At the r2SCAN + spin-orbit coupling level, trigonal BaSi2 in P-3m1 (remark: The undoped crystal's own electrons and holes change the coefficient by 10 μV/K or more up to 10²¹ per cm³ at 300 K, up to 10²¹ at 600 K and up to 10²¹ at 900 K, and the second set's often at heavier doping and lower temperature too. Those values, of which some even have their sign reversed, hang on the overlap, and on giving electrons and holes the same relaxation time. r2SCAN can close a real gap. HSE06 gives these bands no gap) shows an undoped electrical conductivity over relaxation time along the a axis at 300 K of 280 ×10¹⁸ per Ω m s, an undoped electrical conductivity over relaxation time along the a axis at 600 K of 280 ×10¹⁸ per Ω m s, an undoped electrical conductivity over relaxation time along the a axis at 900 K of 280 ×10¹⁸ per Ω m s, a ratio of c-axis electrical conductivity to relaxation time at 300 K without doping of 170 ×10¹⁸ per Ω m s, a ratio of c-axis electrical conductivity to relaxation time at 600 K without doping of 170 ×10¹⁸ per Ω m s and a ratio of c-axis electrical conductivity to relaxation time at 900 K without doping of 170 ×10¹⁸ per Ω m s.
At the r2SCAN+U+rVV10 level, Cr2RbCs2Cl7 in No. 139 shows an electronic density of states at the Fermi level N(EF) of 0.21 per eV per atom.